r2SCAN gives Pu3LaCs2O12 in C2/m, No. 12 a cell volume of 655.9 Å³ and a number of atoms in the cell of 36.

CHGNet 0.3.0 (machine-learned potential) gives Cs2NaNF6 in Fm-3m a cell volume (40 atoms) of 622.6 Å³ and a volume per atom of 15.56 Å³.

r2SCAN gives TiNaRbO3 in C2/c, No. 15 a unit cell volume of 356.9 Å³ and a number of atoms in the cell of 24.

r2SCAN gives Al2CuPN4 in Pmc2_1, No. 26 a volume of the conventional unit cell of 319.7 Å³, a number of formula units Z of 4 and a volume per atom of 9.990 Å³.

r2SCAN predicts that Rh2Hf in Cmmm, No. 65 has a volume of the conventional unit cell of 188.5 Å³, a number of formula units Z of 4 and a volume per atom of 15.71 Å³.

MS2 gives mullite-type Ga4Bi2O9 a unit cell volume (30 atoms) of 391.2 Å³ and a volume per atom of 13.04 Å³.

PBE gives Al3YLa2O9 in Cmmm, No. 65 a unit-cell volume of 323.7 Å³, a number of atoms in the cell of 30 and a volume per atom of 10.79 Å³.

r2SCAN predicts that TiHf2SeS5 in R-3m, No. 166 has a cell volume (hexagonal axes, Z = 6) of 1247 Å³.

BLYP gives In2O3 in P6_3/mmc, No. 194 a cell volume of 147.6 Å³ and a number of formula units Z of 2.

SevenNet-0 (machine-learned potential) predicts that NbV2TiO8 in Pmmm, No. 47 has a cell volume V (12 atoms) of 134.0 Å³.

r2SCAN predicts that PtGeSi in P2_1/c, No. 14 has a cell volume V (12 atoms) of 211.8 Å³.

HSE06 predicts that Ga5N3As2 in C2, No. 5 has a unit cell volume (Z = 2) of 302.4 Å³.

PBEsol predicts that FrCdI3 in C2/m has a volume of the unit cell (Z = 4) of 931.6 Å³.

PBEsol predicts that PtCu2 in I4/mmm has a unit cell volume of 75.67 Å³, a number of atoms in the cell of 6 and a volume per atom of 12.61 Å³.

r2SCAN gives CdAgPO4 in I-4, No. 82 a unit-cell volume of 221.0 Å³ and a number of formula units Z of 2.

PET-OMAD-S+D3(BJ) (machine-learned potential) predicts that AlGaHgTeSe3 in P1, No. 1 has a conventional cell volume (Z = 1) of 179.0 Å³.

PBEsol predicts that ScInLi2Se3S in P1, No. 1 has a unit cell volume (Z = 1) of 199.2 Å³.

r2SCAN+rVV10 gives PuThNa2Te4 in P2/m, No. 10 a cell volume V of 260.9 Å³ and a number of formula units Z of 1.

LDA predicts that Ca4GeTe5 in I4 has a unit-cell volume of 584.6 Å³ and a number of atoms in the cell of 20.

vdW-DF-cx predicts that Zr3Te2 in I4/mmm, No. 139 has a unit cell volume (Z = 2) of 244.8 Å³ and a volume per atom of 24.48 Å³.

r2SCAN gives GePtO4 in Cmmm a cell volume (Z = 2) of 121.4 Å³ and a volume per atom of 10.12 Å³.

SevenNet-l3i5 (machine-learned potential) gives HfWO4 in Cmmm (remark: doubtful: it relaxed to a cell whose proportions differ from the given one's by over 8%) a volume of the unit cell (12 atoms) of 150.6 Å³.

r2SCAN gives ZnSe a volume of the unit cell (8 atoms) of 181.8 Å³ and a volume per atom of 22.73 Å³.

r2SCAN+rVV10 predicts that ZnB4N4 in P-3m1, No. 164 has a unit cell volume (Z = 2) of 177.1 Å³.

PBEsol gives CuGaBaS3 in Cmcm, No. 63 a unit-cell volume of 483.7 Å³, a number of formula units Z of 4 and a volume per atom of 20.16 Å³.

r2SCAN predicts that Nb2TiSrN5 in P2_1/m, No. 11 has a unit cell volume (36 atoms) of 491.8 Å³.

r2SCAN+D3(BJ) predicts that Ga5Sc4Si3 in Cm, No. 8 has a unit cell volume (Z = 2) of 415.8 Å³.

vdW-DF3-opt2 predicts that PdSeS in P2_12_12_1, No. 19 has a volume of the unit cell of 242.5 Å³ and a number of atoms in the cell of 12.

r2SCAN gives Cu3LuSe3 in P-31m, No. 162 a conventional cell volume of 268.5 Å³ and a number of formula units Z of 2.

PBE gives Ga3Al5B2As10 in R3m, No. 160 a unit-cell volume (hexagonal axes) of 1320 Å³ and a number of formula units Z of 3.

r2SCAN+rVV10 predicts that Th2CdZnAs2N2 in R3m has a volume of the unit cell (hexagonal axes) of 477.8 Å³ and a number of formula units Z of 3.

r2SCAN+rVV10 predicts that Ge2TeSe in R3m, No. 160 has a volume of the unit cell (hexagonal axes) of 300.4 Å³, a number of formula units Z of 3 and a volume per atom of 25.03 Å³.